| Crystal | Symmetry | Theory | Result |
|---|---|---|---|
| Pd3ZrGe4 | Pm | r2SCAN | unit cell volume 140.1 Å³; number of formula units Z 1; volume per atom 17.51 Å³ |
| B4AlNP4 | R3m | PBEsol | volume of the conventional unit cell (hexagonal axes, 30 atoms) 345.7 Å³ |
| Al3Mg5 | Amm2 | PBE | cell volume V (Z = 2) 322.2 Å³; volume per atom 20.14 Å³ |
| TaZrCN | P4/mmm | optB88-vdW | conventional cell volume (Z = 1) 46.79 Å³; volume per atom 11.70 Å³ |
| GaCuMg4O6 | P2/m | LDA | unit cell volume 111.9 Å³; number of atoms in the cell 12 |
| Sc2SrS4 | Pnma | r2SCAN+rVV10 | unit cell volume (Z = 4) 600.9 Å³; volume per atom 21.46 Å³ |
| ZrHfO4 | P-4m2 | SevenNet-l3i5+D3(BJ) (machine-learned potential) | unit-cell volume 67.61 Å³; number of atoms in the cell 6 |
| CuAgCo5 | I4mm | PBEsol | cell volume 161.1 Å³; number of atoms in the cell 14 |
| MnZrMg2N4 | P2/m | PBEsol | cell volume V 81.42 Å³; number of formula units Z 1 |
| AlNi8Ge7Te8O48 | P312 | r2SCAN+U | cell volume (72 atoms) 758.9 Å³ |
| AlInSbAs | P3m1 | SevenNet-0 (machine-learned potential) | cell volume (4 atoms) 119.6 Å³ |
| RuMnY | Imma | r2SCAN | cell volume (12 atoms) 216.8 Å³ |
| ZrScSe3 | C2/m | r2SCAN | unit cell volume 475.0 Å³; number of formula units Z 4 |
| AlCo8Ti3 | Pmmm | PBEsol | volume of the conventional unit cell 136.0 Å³; number of atoms in the cell 12 |
| Al4Au3AgBa2 | P-4m2 | r2SCAN | cell volume 228.3 Å³; number of formula units Z 1 |
| Zr2CSe MAX phase | P63/mmc | r2SCAN+rVV10 | unit cell volume 131.0 Å³; number of formula units Z 2 |